First-principles data

We ran r2SCAN + spin-orbit coupling on C4H3KN2O4 (No. 15) and found that its valence-band spin splitting Δ_v is 0.00 meV, its spin-splitting parameter α of the valence band is 0.00 eV Å, its conduction-electron spin splitting is 0.00 meV and its conduction band spin splitting parameter α_c is 0.00 eV Å.
We ran r2SCAN + spin-orbit coupling on SnAl2Br8 (No. 12) and found that its valence-band spin splitting Δ_v is 0.00 meV, its spin-splitting parameter α of the valence band is 0.00 eV Å, its conduction-electron spin splitting is 0.00 meV and its conduction band spin splitting parameter α_c is 0.00 eV Å.
We ran r2SCAN + spin-orbit coupling on PaCu4Ag (F-43m) and found that its valence-band spin splitting Δ_v is 150 meV and its conduction-electron spin splitting is 20 meV.
When C10H10N4O4S2 (No. 14) is calculated with r2SCAN + spin-orbit coupling, the valence-band spin splitting Δ_v is 0.00 meV, the spin-splitting parameter α of the valence band is 0.00 eV Å, the conduction-electron spin splitting is 0.00 meV and the conduction band spin splitting parameter α_c is 0.00 eV Å.
We ran r2SCAN + spin-orbit coupling on BaTeS3 (No. 33) and found that its valence-band spin splitting Δ_v is 19 meV, its spin-splitting parameter α of the valence band is 0.33 eV Å, its conduction-electron spin splitting is 54 meV and its conduction band spin splitting parameter α_c is 0.73 eV Å.
When BiAlB2O6 (No. 5) is calculated with r2SCAN + spin-orbit coupling, the valence-band spin splitting Δ_v is 19 meV, the spin-splitting parameter α of the valence band is 0.28 eV Å, the conduction-electron spin splitting is 110 meV and the conduction band spin splitting parameter α_c is 0.57 eV Å.
We ran r2SCAN + spin-orbit coupling on CdCeCl6 (No. 12) and found that its valence-band spin splitting Δ_v is 0.00 meV, its spin-splitting parameter α of the valence band is 0.00 eV Å, its conduction-electron spin splitting is 0.00 meV and its conduction band spin splitting parameter α_c is 0.00 eV Å.
We ran r2SCAN + spin-orbit coupling on YSbO4 (No. 14) and found that its valence-band spin splitting Δ_v is 0.00 meV, its spin-splitting parameter α of the valence band is 0.00 eV Å, its conduction-electron spin splitting is 0.00 meV and its conduction band spin splitting parameter α_c is 0.00 eV Å.
When LiYSiO4 (Pnma) is calculated with r2SCAN + spin-orbit coupling, the valence-band spin splitting Δ_v is 0.00 meV, the spin-splitting parameter α of the valence band is 0.00 eV Å, the conduction-electron spin splitting is 0.00 meV and the conduction band spin splitting parameter α_c is 0.00 eV Å.
We ran r2SCAN + spin-orbit coupling on K2U2O7 (potassium diuranate) (No. 14) and found that its valence-band spin splitting Δ_v is 0.00 meV, its spin-splitting parameter α of the valence band is 0.00 eV Å, its conduction-electron spin splitting is 0.00 meV and its conduction band spin splitting parameter α_c is 0.00 eV Å.
When AcBaBS4 (No. 11) is calculated with r2SCAN + spin-orbit coupling, the valence-band spin splitting Δ_v is 0.00 meV, the spin-splitting parameter α of the valence band is 0.00 eV Å, the conduction-electron spin splitting is 0.00 meV and the conduction band spin splitting parameter α_c is 0.00 eV Å.
When C30H18N4 (No. 2) is calculated with r2SCAN + spin-orbit coupling, the valence-band spin splitting Δ_v is 0.00 meV, the spin-splitting parameter α of the valence band is 0.00 eV Å, the conduction-electron spin splitting is 0.00 meV and the conduction band spin splitting parameter α_c is 0.00 eV Å.
When GaGeTe (R-3m) is calculated with r2SCAN + spin-orbit coupling, the valence-band spin splitting Δ_v is 0.00 meV, the spin-splitting parameter α of the valence band is 0.00 eV Å, the conduction-electron spin splitting is 0.00 meV and the conduction band spin splitting parameter α_c is 0.00 eV Å.
When AlCsP2Se3S4 (No. 5) is calculated with r2SCAN + spin-orbit coupling, the valence-band spin splitting Δ_v is 46 meV, the conduction-electron spin splitting is 8 meV and the conduction band spin splitting parameter α_c is 0.12 eV Å.
We ran r2SCAN + spin-orbit coupling on C28H28N2O8 (No. 2) and found that its valence-band spin splitting Δ_v is 0.00 meV, its spin-splitting parameter α of the valence band is 0.00 eV Å, its conduction-electron spin splitting is 0.00 meV and its conduction band spin splitting parameter α_c is 0.00 eV Å.
When CsAcC2O6 (No. 15) is calculated with r2SCAN + spin-orbit coupling, the valence-band spin splitting Δ_v is 0.00 meV, the spin-splitting parameter α of the valence band is 0.00 eV Å, the conduction-electron spin splitting is 0.00 meV and the conduction band spin splitting parameter α_c is 0.00 eV Å.
When C9H10Br2N2O3 (P-1) is calculated with r2SCAN + spin-orbit coupling, the valence-band spin splitting Δ_v is 0.00 meV, the spin-splitting parameter α of the valence band is 0.00 eV Å, the conduction-electron spin splitting is 0.00 meV and the conduction band spin splitting parameter α_c is 0.00 eV Å.
We ran r2SCAN + spin-orbit coupling on C10H8Cl2N2OPb (No. 5) and found that its valence-band spin splitting Δ_v is 3 meV and its conduction-electron spin splitting is 0.00 meV.
We ran r2SCAN + spin-orbit coupling on La3NSe3 (No. 14) and found that its valence-band spin splitting Δ_v is 0.00 meV, its spin-splitting parameter α of the valence band is 0.00 eV Å, its conduction-electron spin splitting is 0.00 meV and its conduction band spin splitting parameter α_c is 0.00 eV Å.
We ran r2SCAN + spin-orbit coupling on GeB4O7 (No. 31) and found that its valence-band spin splitting Δ_v is 0.00 meV and its conduction-electron spin splitting is 0.00 meV.
We ran r2SCAN + spin-orbit coupling on NaNpTe2O8 (P-1) and found that its valence-band spin splitting Δ_v is 0.00 meV, its spin-splitting parameter α of the valence band is 0.00 eV Å, its conduction-electron spin splitting is 0.00 meV and its conduction band spin splitting parameter α_c is 0.00 eV Å.
We ran r2SCAN + spin-orbit coupling on GaY5S9 (No. 2) and found that its valence-band spin splitting Δ_v is 0.00 meV, its spin-splitting parameter α of the valence band is 0.00 eV Å, its conduction-electron spin splitting is 0.00 meV and its conduction band spin splitting parameter α_c is 0.00 eV Å.
When Li2CsI2Cl (No. 63) is calculated with r2SCAN + spin-orbit coupling, the valence-band spin splitting Δ_v is 0.00 meV, the spin-splitting parameter α of the valence band is 0.00 eV Å, the conduction-electron spin splitting is 0.00 meV and the conduction band spin splitting parameter α_c is 0.00 eV Å.
When ZnSnF6 (zinc hexafluorostannate) (No. 225) is calculated with r2SCAN + spin-orbit coupling, the valence-band spin splitting Δ_v is 0.00 meV, the spin-splitting parameter α of the valence band is 0.00 eV Å, the conduction-electron spin splitting is 0.00 meV and the conduction band spin splitting parameter α_c is 0.00 eV Å.